| crystal | system | method | remark | trap level σ over sites (vertical transition 0 → -1, energies from Ev) [eV] |
|---|---|---|---|---|
| amorphous Zr₂Al₂O₇ | point defect Clᵢ | DFT-HSE06 | this method missed its lab check; a learned potential made the glass | 0.18 |